VASP (PBE+U) run on Ga14In22N36:Cd (thickness 250 nm, background doping 1e17 cm⁻³) finished: solar cell efficiency η = 15.0 %